According to r²SCAN+U, at the ground state's structure, Li2SrSnS4 [I-42m] has a predicted Ce³⁺ 5d level position below the host CBM of 0.54 eV.
According to r²SCAN+U, at the ground state's structure, CaCN2 [R-3m] has a predicted Ce³⁺ 5d level position below the host CBM of 1.09 eV.
According to PBEsol, at the ground state's structure, BaY₂Si₂O₇F₂ [P1̄, triclinic] has a predicted Ce³⁺ 5d level position below the host CBM of 0.78 eV.
At the r²SCAN+U, at the ground state's structure level, SrCaSiO₄ (calcium strontium orthosilicate) [P2₁/c, monoclinic] shows a predicted Ce³⁺ 5d level position below the host CBM of 0.92 eV.
At the r²SCAN+U, at the ground state's structure level, monoclinic Rb₂KYF₆ shows a predicted Ce³⁺ 5d level position below the host CBM of 0.45 eV.